{"formula": "Mg4ZnO5", "sg": "No. 71", "xc": "DFT (PBEsol)", "cell volume V [Å³]": 188.5, "number of atoms in the cell": 20}